First-principles data

HSE06 gives LiZrPtGa [F$\bar{4}$3m, cubic] (+3% (001) biaxial strain) a calculated smallest valence-to-conduction band gap at the same k-point of 2.154 eV.